{"formula": "Sc4Mn2CH", "sg": "#227", "xc": "DFT-r2SCAN", "total spin moment [μB per formula unit]": 6.55}
{"formula": "FeMn7", "sg": "#139", "xc": "DFT-r2SCAN", "total spin moment [μB/formula unit]": 0.38}
{"formula": "ZnMn2S3", "sg": "#71", "xc": "DFT (LDA)", "remark": "not the ground state", "total magnetic moment [μB/formula unit]": 7.99}
{"formula": "tangeite CaCuVO5H", "xc": "DFT-r2SCAN", "remark": "the magnetic order is undecided", "net moment [μB/formula unit]": 1.00}
{"formula": "B1 USb", "xc": "rMS-RPBEl", "remark": "another spin order may be lower", "total spin moment [μB/formula unit]": 2.66}
{"formula": "CoMn5O8", "sg": "#12", "xc": "DFT-r2SCAN", "remark": "another spin order may be lower", "total magnetic moment [μB per formula unit]": 1.97}
{"formula": "GaCoFeRu", "sg": "#216", "xc": "DFT-PBEsol", "total spin moment [μB per formula unit]": 4.26}
{"formula": "InNi8Mg3", "sg": "#160", "xc": "DFT-r2SCAN", "net moment per formula unit [μB]": 2.24}
{"formula": "In2CaTe4", "sg": "#121", "xc": "r2SCAN+rVV10", "total magnetic moment [μB/formula unit]": 0.00}
{"formula": "HgTiNa", "sg": "#11", "xc": "DFT-r2SCAN", "total spin moment per formula unit [μB]": 0.00}
{"formula": "NaBa3O", "sg": "Amm2", "xc": "DFT-r2SCAN", "remark": "the magnetic order is undecided", "magnetic moment per formula unit [μB]": 0.63}
{"formula": "CdAuBa", "sg": "#194", "xc": "DFT-r2SCAN", "total magnetic moment per formula unit [μB]": 0.00}
{"formula": "Fe8La4Ca3Ba9O30", "sg": "#1", "xc": "r2SCAN+U", "remark": "the magnetic order is undecided", "magnetic moment per formula unit [μB]": 20.00}
{"formula": "ScSbO3", "sg": "#160", "xc": "r2SCAN+rVV10", "net magnetic moment [μB per formula unit]": 0.00}
{"formula": "MnFe4PdPt2", "sg": "Pmmm", "xc": "OFR2", "remark": "another spin order may be lower", "magnetic moment [μB per formula unit]": 16.23}
{"formula": "CdCuSi3As5", "sg": "#1", "xc": "DFT-r2SCAN", "total magnetic moment [μB per formula unit]": 0.00}
{"formula": "URb3I2Br6", "sg": "#12", "xc": "r2SCAN+U", "total spin moment per formula unit [μB]": 1.00}
{"formula": "In3Pd2Mg", "sg": "#115", "xc": "DFT-r2SCAN", "net moment per formula unit [μB]": 0.00}
{"formula": "rutile NiF2", "sg": "#136", "xc": "r2SCANh", "remark": "in its own antiferromagnetic order", "total spin moment [μB/formula unit]": 0.00}
{"formula": "Al8BeZn3O16", "sg": "#115", "xc": "DFT-r2SCAN", "total magnetic moment [μB per formula unit]": 0.00}
{"formula": "ErSBr", "sg": "#59", "xc": "r2SCAN+D3(BJ)", "remark": "another spin order may be lower", "net magnetic moment [μB/formula unit]": 3.0}
{"formula": "Cd2LaCa", "sg": "#225", "xc": "DFT-r2SCAN", "total magnetic moment [μB/formula unit]": 0.00}
{"formula": "MnCuSeI", "sg": "#24", "xc": "DFT-r2SCAN", "magnetic moment [μB/formula unit]": 0.00}
{"formula": "Co2AlTi", "sg": "#123", "xc": "MS2", "remark": "another spin order may be lower", "magnetic moment [μB per formula unit]": 1.02}